Calculated properties

NaGeH (space group P21/m) was studied in r2SCAN, where its distance to the convex hull equals 20 meV per atom, its cohesive energy per atom equals 2.60 eV per atom and its ρ_calc equals 3.05 g/cm^3.

Within r²SCAN+rVV10, Rb2UO2S2 (space group C2/m) is found to have an elastic stiffness constant C46 of 5.6 GPa.

Within r²SCAN+rVV10, 2H-LaBr2 (at 600 K) is found to have a median heat-carrier MFP of 16 nm, a median phonon group velocity (heat-carrying modes) of 1.7 km s⁻¹ and a thermal-conductivity-weighted median phonon lifetime of 7.3 ps.

Within r2SCAN, rhombohedral PmKO2 (space group #166) (remark: 4f levels left out) is found to have a distance to the convex hull of 0.0 meV per atom and a ρ_calc of 5.16 g/cm^3.

Within r²SCAN shifted to the HSE06 gap, ScRhF6 (space group R-3) is found to have a n_⊥c (λ = 589 nm) of 1.63 and a refractive index at 589 nm for light polarized along c of 1.66.

Dy(SeO3)Cl (space group Pnma) was studied in r2SCAN (remark: without LO-TO splitting), where its ω_max(Γ) equals 877 1/cm.

Within r2SCAN, the (103) surface of Pr2O2Te (space group I4/mmm) (ending in O over Pr2Te, from the bulk band edges) (remark: 4f levels left out) is found to have a surface ionisation energy of 4.3 eV.

Within r2SCAN, calcite-type InBO3 (space group #167) is found to have a G of 77 GPa and a Young modulus of 202 GPa.